According to r2SCAN, La6CO2N3 (space group C2/m) has a V_zz(C) of -0.29 ×10²¹ V/m², a C-site field-gradient asymmetry parameter of 0.33, a V_zz(O) of 0.11 ×10²¹ V/m², an O-site field-gradient asymmetry parameter of 0.57, a modulus of the oxygen nuclear quadrupole coupling e²Qq/h of 0.070 MHz and a highest O NQR frequency of 0.020 MHz.

According to r2SCAN+rVV10, Ra(NH3)2(BH4)2 (space group Pnc2) has a V_zz(Ra) of 22.3 ×10²¹ V/m², a Ra-site field-gradient asymmetry parameter of 0.55, a V_zz(B) of -0.22 ×10²¹ V/m², a B-site field-gradient asymmetry parameter of 0.89, a modulus of the boron nuclear quadrupole coupling e²Qq/h of 0.213 MHz and a highest B NQR frequency of 0.120 MHz.

According to r2SCAN, Zr2V2Rh (space group I4/mmm) has a V_zz(Zr) of 2.15 ×10²¹ V/m², a Zr-site field-gradient asymmetry parameter of 0.02, a modulus of the zirconium nuclear quadrupole coupling e²Qq/h of 9.16 MHz, a highest Zr NQR frequency of 2.75 MHz, a V_zz(V) of 2.25 ×10²¹ V/m² and a V-site field-gradient asymmetry parameter of 0.35.

According to r2SCAN+rVV10, Mg(O2)F2 (space group C2/m) has a V_zz(Mg) of 1.43 ×10²¹ V/m², a Mg-site field-gradient asymmetry parameter of 0.05, a modulus of the magnesium nuclear quadrupole coupling e²Qq/h of 6.89 MHz, a highest Mg NQR frequency of 2.07 MHz, a V_zz(O) of 14.3 ×10²¹ V/m² and an O-site field-gradient asymmetry parameter of 0.03.

At the r2SCAN level, BaLa3Al2 (space group Pmc21) shows a V_zz(Ba) of 12.9 ×10²¹ V/m², a Ba-site field-gradient asymmetry parameter of 0.21, a modulus of the barium nuclear quadrupole coupling e²Qq/h of 73.5 MHz and a highest Ba NQR frequency of 37.0 MHz.

At the r2SCAN level, NbPd4Ge (space group C2/c) shows a V_zz(Nb) of -1.49 ×10²¹ V/m², a Nb-site field-gradient asymmetry parameter of 0.27, a modulus of the niobium nuclear quadrupole coupling e²Qq/h of 11.5 MHz, a highest Nb NQR frequency of 1.91 MHz, a V_zz(Ge) of -4.63 ×10²¹ V/m² and a Ge-site field-gradient asymmetry parameter of 0.26.

According to r2SCAN, AgAu2Al2 (space group P-1) has a V_zz(Ag) of 4.84 ×10²¹ V/m² and an Ag-site field-gradient asymmetry parameter of 0.56.

At the r2SCAN level, Ba2MgGa7 (space group P-4m2) shows a V_zz(Ba) of 4.98 ×10²¹ V/m², a Ba-site field-gradient asymmetry parameter of 0.74, a modulus of the barium nuclear quadrupole coupling e²Qq/h of 28.4 MHz, a highest Ba NQR frequency of 15.4 MHz, a V_zz(Mg) of -1.40 ×10²¹ V/m² and a Mg-site field-gradient asymmetry parameter of 0.00.